| crystal | symmetry | method | result | expt. |
|---|---|---|---|---|
| LaNiGa6 | P4/mmm | DFT (r2SCAN) | energy above the convex hull 0.0 meV/atom; cohesive energy 3.72 eV/atom; D(EF) 0.25 per eV per atom; bare electronic specific heat coefficient γ 4.80 mJ/(mol K²); ρ_calc 7.12 g/cm^3 | - |
| ScIr₂Si₂ | P4/nmm | DFT (r2SCAN) | energy above the convex hull 26 meV/atom; cohesive energy 6.55 eV/atom; D(EF) 0.44 per eV per atom; bare electronic specific heat coefficient γ 5.15 mJ/(mol K²); ρ_calc 10.2 g/cm^3; ΔEf with SOC -1.020 eV/atom | - |
| rhombohedral Th₂Co₇ | - | DFT (r2SCAN) | energy above the convex hull 46 meV/atom; cohesive energy 5.04 eV/atom; D(EF) 1.04 per eV per atom; bare electronic specific heat coefficient γ 22.05 mJ/(mol K²); ρ_calc 10.87 g/cm^3; ΔEf with SOC -0.057 eV/atom | - |
| V₄MoMn₃ | P4/mmm | DFT (r2SCAN) | energy above the convex hull 19 meV/atom; cohesive energy 4.43 eV/atom; D(EF) 0.40 per eV per atom; bare electronic specific heat coefficient γ 7.52 mJ/(mol K²); ρ_calc 7.12 g/cm^3 | - |
| Sr₂CaSn₈ | C2/m | DFT (r2SCAN) | energy above the convex hull 117 meV/atom; cohesive energy 3.25 eV/atom; D(EF) 0.32 per eV per atom; bare electronic specific heat coefficient γ 8.2 mJ/(mol K²); ρ_calc 5.64 g/cm^3; ΔEf with SOC -0.363 eV/atom | - |
| Y₃NpS₄ | R-3m | DFT (r2SCAN) | energy above the convex hull 0.0 meV/atom; cohesive energy 5.79 eV/atom; D(EF) 0.49 per eV per atom; bare electronic specific heat coefficient γ 9.20 mJ/(mol K²); ρ_calc 6.12 g/cm^3; ΔEf with SOC -2.195 eV/atom | - |
| Mn₆Co₅Ge | Cmmm | DFT (r2SCAN) | energy above the convex hull 43 meV/atom; cohesive energy 4.10 eV/atom; D(EF) 0.56 per eV per atom; bare electronic specific heat coefficient γ 15.8 mJ/(mol K²); ρ_calc 7.96 g/cm^3 | - |
| Li3Cd2RhO6 | C2/m | DFT (r2SCAN) | energy above the convex hull 74 meV/atom; cohesive energy 3.87 eV/atom; D(EF) 0.21 per eV per atom; bare electronic specific heat coefficient γ 5.9 mJ/(mol K²); ρ_calc 5.68 g/cm^3 | - |
| Cu₄Au₄Zn₃ | Immm | DFT (r2SCAN) | energy above the convex hull 16 meV/atom; cohesive energy 3.19 eV/atom; D(EF) 0.27 per eV per atom; bare electronic specific heat coefficient γ 6.9 mJ/(mol K²); ρ_calc 13.11 g/cm^3; ΔEf with SOC -0.138 eV/atom | - |
| Y | Fmm2 | DFT (r2SCAN) | energy above the convex hull 49 meV/atom; cohesive energy 4.07 eV/atom; D(EF) 1.10 per eV per atom; bare electronic specific heat coefficient γ 2.58 mJ/(mol K²); ρ_calc 4.40 g/cm^3 | Y (P63/mmc): cohesive energy = 98 kcal/mol (heat of sublimation), Sommerfeld coefficient = 8.2 mJ/(mol K²); Y (α, hcp, P63/mmc): density = 4.469 g/cm³ |
| ZrPtGa₂ | Cmcm | DFT (r2SCAN) | energy above the convex hull 1 meV/atom; cohesive energy 5.12 eV/atom; D(EF) 0.33 per eV per atom; bare electronic specific heat coefficient γ 3.12 mJ/(mol K²); ρ_calc 10.52 g/cm^3; ΔEf with SOC -0.853 eV/atom | - |
| Hf₄AlBi₂ | I4/mcm | DFT (r2SCAN) | energy above the convex hull 12 meV/atom; cohesive energy 5.10 eV/atom; D(EF) 0.65 per eV per atom; bare electronic specific heat coefficient γ 10.71 mJ/(mol K²); ρ_calc 11.85 g/cm^3; ΔEf with SOC -0.283 eV/atom | - |
| Bi₈S₉ | R-3m | r2SCAN+rVV10 | energy above the convex hull 39 meV/atom; cohesive energy 3.19 eV/atom; D(EF) 0.07 per eV per atom; bare electronic specific heat coefficient γ 2.7 mJ/(mol K²); ρ_calc 7.03 g/cm^3; ΔEf with SOC -0.263 eV/atom | - |
| La5Ge2Bi | I4/mcm | DFT (r2SCAN) | energy above the convex hull 17 meV/atom; cohesive energy 4.62 eV/atom; D(EF) 0.77 per eV per atom; bare electronic specific heat coefficient γ 14.56 mJ/(mol K²); ρ_calc 6.83 g/cm^3; ΔEf with SOC -0.898 eV/atom | - |
| MgZrCoNi | F-43m | DFT (r2SCAN) | energy above the convex hull 36 meV/atom; cohesive energy 4.43 eV/atom; D(EF) 0.42 per eV per atom; bare electronic specific heat coefficient γ 3.96 mJ/(mol K²); ρ_calc 6.41 g/cm^3 | - |
| Te | R-3m | r2SCAN+rVV10 | energy above the convex hull 67 meV/atom; cohesive energy 2.44 eV/atom; D(EF) 0.54 per eV per atom; bare electronic specific heat coefficient γ 1.28 mJ/(mol K²); ρ_calc 6.65 g/cm^3; ΔEf with SOC 0.061 eV/atom | Te (A8, P3121): density = 6.2 g/cm³ (293 K); Te (P3121): cohesive energy = 46 kcal/mol (298 K); Te (amorphous): formation enthalpy = 2.7 kcal/mol (298 K, relative to crystalline Te) |
| ordered Mg₀.₅Zn₁.₅Pd | C2/c | DFT (r2SCAN) | energy above the convex hull 40 meV/atom; cohesive energy 2.85 eV/atom; D(EF) 0.29 per eV per atom; bare electronic specific heat coefficient γ 2.01 mJ/(mol K²); ρ_calc 8.24 g/cm^3 | - |
| Ca3Ir2B | C2/c | DFT (r2SCAN) | energy above the convex hull 15 meV/atom; cohesive energy 4.96 eV/atom; D(EF) 0.41 per eV per atom; bare electronic specific heat coefficient γ 5.82 mJ/(mol K²); ρ_calc 6.51 g/cm^3; ΔEf with SOC -0.494 eV/atom | - |
| Co₂Pd₆Cu | Fmmm | DFT (r2SCAN) | energy above the convex hull 5 meV/atom; cohesive energy 4.26 eV/atom; D(EF) 0.50 per eV per atom; bare electronic specific heat coefficient γ 10.71 mJ/(mol K²); ρ_calc 10.88 g/cm^3 | - |
| La₄RhIrTe₂ | P2/m | r2SCAN+rVV10 | energy above the convex hull 48 meV/atom; cohesive energy 5.69 eV/atom; D(EF) 0.66 per eV per atom; bare electronic specific heat coefficient γ 12.40 mJ/(mol K²); ρ_calc 7.69 g/cm^3; ΔEf with SOC -1.256 eV/atom | - |
| LaRuGe | I4/mmm | DFT (r2SCAN) | energy above the convex hull 0.0 meV/atom; cohesive energy 5.46 eV/atom; D(EF) 0.30 per eV per atom; bare electronic specific heat coefficient γ 2.10 mJ/(mol K²); ρ_calc 7.71 g/cm^3 | - |
| Nb2Fe3Zn | R-3m | DFT (r2SCAN) | energy above the convex hull 31 meV/atom; cohesive energy 4.77 eV/atom; D(EF) 0.77 per eV per atom; bare electronic specific heat coefficient γ 10.92 mJ/(mol K²); ρ_calc 8.40 g/cm^3 | - |
| La₂Pd₉Al | Cmmm | DFT (r2SCAN) | energy above the convex hull 20 meV/atom; cohesive energy 4.78 eV/atom; D(EF) 0.41 per eV per atom; bare electronic specific heat coefficient γ 11.6 mJ/(mol K²); ρ_calc 9.53 g/cm^3 | - |
| TmCoGe | Pnma | DFT (r2SCAN) | energy above the convex hull 0.0 meV/atom; D(EF) 0.38 per eV per atom; bare electronic specific heat coefficient γ 2.67 mJ/(mol K²); ρ_calc 9.79 g/cm^3; total magnetic moment without the 4f contribution 0.00 μB per formula unit | - |
| TaNb₁₂Al₃ | Pmmm | DFT (r2SCAN) | energy above the convex hull 7 meV/atom; cohesive energy 6.19 eV/atom; D(EF) 1.08 per eV per atom; bare electronic specific heat coefficient γ 40.5 mJ/(mol K²); ρ_calc 8.10 g/cm^3; ΔEf with SOC -0.192 eV/atom | - |
| ordered Cu₃Sn₀.₅Ge₀.₅ | P-6m2 | DFT (r2SCAN) | energy above the convex hull 43 meV/atom; cohesive energy 3.77 eV/atom; D(EF) 0.25 per eV per atom; bare electronic specific heat coefficient γ 2.36 mJ/(mol K²); ρ_calc 8.97 g/cm^3; ΔEf with SOC 0.044 eV/atom | - |
| Pd₈Ga₂Te | C2/m | DFT (r2SCAN) | energy above the convex hull 16 meV/atom; cohesive energy 4.15 eV/atom; D(EF) 0.43 per eV per atom; bare electronic specific heat coefficient γ 11.2 mJ/(mol K²); ρ_calc 10.69 g/cm^3; ΔEf with SOC -0.441 eV/atom | - |
| Ti₃TaFe₈ | R3m | DFT (r2SCAN) | energy above the convex hull 2 meV/atom; cohesive energy 5.13 eV/atom; D(EF) 0.61 per eV per atom; bare electronic specific heat coefficient γ 17.3 mJ/(mol K²); ρ_calc 8.04 g/cm^3; ΔEf with SOC -0.183 eV/atom | - |
| L12 ScIr₃ | - | DFT (r2SCAN) | energy above the convex hull 6 meV/atom; cohesive energy 7.01 eV/atom; D(EF) 1.07 per eV per atom; bare electronic specific heat coefficient γ 10.12 mJ/(mol K²); ρ_calc 17.16 g/cm^3; ΔEf with SOC -0.653 eV/atom | - |
| Ac₂Rh₂I | P-6m2 | r2SCAN+rVV10 | energy above the convex hull 0.0 meV/atom; cohesive energy 5.18 eV/atom; D(EF) 0.60 per eV per atom; bare electronic specific heat coefficient γ 7.10 mJ/(mol K²); ρ_calc 8.58 g/cm^3; ΔEf with SOC -1.012 eV/atom | - |
| ZrMoP | Pnma | DFT (r2SCAN) | energy above the convex hull 79 meV/atom; cohesive energy 5.90 eV/atom; D(EF) 0.74 per eV per atom; bare electronic specific heat coefficient γ 5.22 mJ/(mol K²); ρ_calc 7.51 g/cm^3 | - |
| Fe3PtAl4 | Pmmm | DFT (r2SCAN) | energy above the convex hull 73 meV/atom; cohesive energy 4.69 eV/atom; D(EF) 0.25 per eV per atom; bare electronic specific heat coefficient γ 4.64 mJ/(mol K²); ρ_calc 7.48 g/cm^3; ΔEf with SOC -0.430 eV/atom | - |